Simulation summary

When CrCoNiO₄ (space group P4₁22, tetragonal) is calculated with r²SCAN+U shifted to the HSE06 gap, the refractive index at 589 nm (across c) is 3.13 and the refractive index at 589 nm (along c) is 3.03.
Experimentally, PbSbO2Cl (Cmcm) has a refractive index of 2.35 (nadorite, single crystal, at 671 nm, lithium light). When nadorite (PbSbO₂Cl) is calculated with r²SCAN shifted to the HSE06 gap, the refractive index at 589 nm (along a) is 2.36, the refractive index at 589 nm (along b) is 2.31 and the refractive index at 589 nm (along c) is 2.39.
We ran r²SCAN shifted to the HSE06 gap on V₂MgO₆ (space group P2₁, monoclinic) and found that its refractive index at 589 nm (along b) is 2.29, its refractive index at 589 nm (along c) is 2.33 and its refractive index at 589 nm (along a) is 2.67.
We ran r²SCAN shifted to the HSE06 gap on NaPaTiO5 (space group C2/c) and found that its refractive index at 589 nm (at 15° from a) is 1.86, its refractive index at 589 nm (along b) is 1.89 and its refractive index at 589 nm (at 12° from c) is 1.89.
We ran r²SCAN shifted to the HSE06 gap on TcCsF₆ (space group R-3m, rhombohedral) and found that its refractive index at 589 nm (across c) is 1.69 and its refractive index at 589 nm (along c) is 1.68.
When AgYSrSe₃ (space group Cmcm, orthorhombic) is calculated with r²SCAN+rVV10 shifted to the HSE06 gap, the refractive index at 589 nm (along a) is 2.81, the refractive index at 589 nm (along b) is 2.76 and the refractive index at 589 nm (along c) is 2.78.
When ScAgP₂Se₆ (space group P-31c, trigonal) is calculated with r²SCAN+rVV10 shifted to the HSE06 gap, the refractive index at 589 nm (across c) is 3.23 and the refractive index at 589 nm (along c) is 2.74.
We ran r²SCAN+rVV10 shifted to the HSE06 gap on C₁₀H₂₂ (space group P-1, triclinic) and found that its refractive index at 589 nm (at 12° from c) is 1.58, its refractive index at 589 nm (at 35° from a) is 1.59 and its refractive index at 589 nm (at 43° from b) is 1.60.
We ran r²SCAN+rVV10 shifted to the HSE06 gap on Pd₂CsCl₅ (space group Pnma, orthorhombic) and found that its refractive index at 589 nm (along a) is 2.17, its refractive index at 589 nm (along b) is 2.15 and its refractive index at 589 nm (along c) is 2.04.
When Co₂BaO₄ (space group Pmmn, orthorhombic) is calculated with r²SCAN+U shifted to the HSE06 gap, the refractive index at 589 nm (along a) is 2.32, the refractive index at 589 nm (along b) is 2.22 and the refractive index at 589 nm (along c) is 2.34.
When Na3LaTi2Nb2O12 (space group C2) is calculated with r²SCAN shifted to the HSE06 gap, the refractive index at 589 nm (at 10° from a) is 2.23, the refractive index at 589 nm (along b) is 2.24 and the refractive index at 589 nm (at 10° from c) is 2.26.
When Cm₂TeS₂ (space group P-3m1, trigonal) is calculated with r²SCAN+rVV10 shifted to the HSE06 gap, the refractive index at 589 nm (across c) is 3.05 and the refractive index at 589 nm (along c) is 3.00.